Computed values

* La2SbSe (C2/m, #12): DFT (LDA) unit cell volume (Z = 2) 241.0 Å³, volume per atom 30.12 Å³
* Rh3Ni4 (I4/mmm, #139): DFT-PBEsol cell volume V (Z = 2) 166.2 Å³
* MoGe3 (Pm-3n): PET-OMat-S (machine-learned potential) cell volume (Z = 2) 129.1 Å³
* Al2SnS4 (I4, #79): DFT-r2SCAN unit cell volume 330.1 Å³, number of formula units Z 2, volume per atom 23.58 Å³
* wurtzite GaP (P63mc): WC unit cell volume 81.97 Å³, number of atoms in the cell 4
* Ta2V3Ni (R-3m, #166): PET-OMat-S (machine-learned potential) volume of the unit cell (hexagonal axes) 262.7 Å³, number of atoms in the cell 18
* Cu5ScO4 (Pbcn, #60): DFT-r2SCAN conventional cell volume 962.4 Å³, number of formula units Z 8
* rhombohedral Ir3Te8: DFT-r2SCAN conventional cell volume (hexagonal axes) 823.1 Å³, number of formula units Z 3, volume per atom 24.94 Å³
* Sc6Sn2O (P-3m1, #164): DFT-r2SCAN conventional cell volume (9 atoms) 179.3 Å³
* Mg5Au6 (Immm, #71): DFT-r2SCAN unit cell volume 398.2 Å³, number of formula units Z 2
* barium metal (Fm-3m, #225): DFT-PBE unit cell volume 217.2 Å³, number of atoms in the cell 4
* EuZnSbF (P4/nmm): SevenNet-0 (machine-learned potential) unit cell volume (8 atoms) 172.1 Å³